In2Zn2ScLu3 (I4mm, tetragonal) / HSE06 / unit cell volume (Z = 2) 361.4 Å³
V2PbO6 (C2/m, monoclinic) / PBEsol+U (remark: doubtful: it relaxed to a cell whose proportions differ from the given one's by over 8%) / cell volume 264.1 Å³ / number of atoms in the cell 18 / volume per atom 14.67 Å³
Zr3Rh2PdAlIn2 (Amm2) / PET-OMAD-S (machine-learned potential) / unit cell volume (Z = 2) 325.9 Å³
ScNi2Ge2 (I4/mmm) / r²SCAN / volume of the conventional unit cell 148.6 Å³ / number of atoms in the cell 10
C6H8O2N3Cl (P2_1/c, monoclinic) / r2SCAN+D4 / volume of the unit cell 776.8 Å³ / number of atoms in the cell 80 / volume per atom 9.710 Å³
Au4RhRu3 (C222, orthorhombic) / PBEsol / volume of the unit cell 240.8 Å³ / number of atoms in the cell 16
stannite SnHgCu2Te4 / r²SCAN / unit-cell volume (Z = 2) 487.4 Å³
HoIrSi (Pnma) / r²SCAN / conventional cell volume 211.3 Å³ / number of atoms in the cell 12 / volume per atom 17.61 Å³
Ba2La2NbAs5 (P-1) / r²SCAN / conventional cell volume 647.0 Å³ / number of formula units Z 2
ZnMgSi2As4 (Pc, monoclinic) / r²SCAN / unit-cell volume 360.0 Å³ / number of formula units Z 2
BiBa6B3S12 (P2_1/c, monoclinic) / PBEsol / unit cell volume (88 atoms) 2162 Å³
anti-CdI2-type Ta2C / PBEsol / unit cell volume 40.83 Å³ / number of atoms in the cell 3 / volume per atom 13.61 Å³
ordered CaSe0.25S0.75 (Cmmm, orthorhombic) / r2SCAN+rVV10 / unit-cell volume (16 atoms) 377.1 Å³ / volume per atom 23.57 Å³
Ba4Cl5F3 (Pm, monoclinic) / SevenNet-0 (machine-learned potential) / conventional cell volume (Z = 1) 320.4 Å³ / volume per atom 26.70 Å³
GaV3N (Cmcm, orthorhombic) / r2SCAN+D3(BJ)-ATM / volume of the unit cell 232.7 Å³ / number of formula units Z 4
CuPt-ordered Ga2PAs (R3m) / PBEsol / unit cell volume (hexagonal axes) 256.1 Å³ / number of formula units Z 3
zinc-blende Ge0.5Si0.5 (F-43m, cubic) / r2SCAN+rVV10 / unit cell volume 169.3 Å³ / number of atoms in the cell 8
AlScMg4O7 (P6_3/mmc, hexagonal) / SevenNet-0 (machine-learned potential) / unit cell volume (Z = 2) 302.2 Å³
Na2Sn(C2O4)2 (C2/c) / r²SCAN / cell volume V (Z = 4) 753.0 Å³
ReCrO6 (P4mm, tetragonal) / PET-OMat-S (machine-learned potential) (remark: doubtful: it relaxed to a cell whose proportions differ from the given one's by over 8%) / unit cell volume 119.3 Å³ / number of formula units Z 1
Al4CoRh2 (R-3m, rhombohedral) / optPBE-vdW / conventional cell volume (hexagonal axes) 304.2 Å³ / number of formula units Z 3
Cs2TeCl4Br2 (I4/mmm, tetragonal) / HSE06 / volume of the unit cell (Z = 2) 651.0 Å³
GeSi7 (P-43m) / PBEsol / cell volume 162.8 Å³ / number of formula units Z 1
Ca3SiO (Imma, orthorhombic) / PBEsol / volume of the conventional unit cell (20 atoms) 404.5 Å³
TaI4Br (Pmmn, orthorhombic) / r2SCAN+rVV10 / volume of the unit cell (12 atoms) 530.5 Å³ / volume per atom 44.21 Å³
SnSiGe2O8 (P-1, triclinic) / BLYP / unit cell volume 123.4 Å³ / number of formula units Z 1
Rb2NaIrCl6 (P-3m1) / r2SCAN+rVV10 / cell volume V 268.6 Å³ / number of atoms in the cell 10
Rb2TeO3 (P321, trigonal) / r2SCAN-L / unit cell volume 272.4 Å³ / number of formula units Z 2
Be3MgSeTe3 (Amm2, orthorhombic) / r²SCAN / conventional cell volume 384.4 Å³ / number of formula units Z 2 / volume per atom 24.02 Å³
ZnIr2Zr2 (P4/mbm, tetragonal) / r²SCAN (remark: doubtful) / unit-cell volume 183.0 Å³ / number of atoms in the cell 10
In2TeMoO8 (Cmmm, orthorhombic) / PBEsol / cell volume V 301.0 Å³ / number of formula units Z 2 / volume per atom 12.54 Å³
Zn2TeI2 (R-3m) / HSE06+D3 / cell volume V (hexagonal axes, Z = 3) 483.9 Å³ / volume per atom 32.26 Å³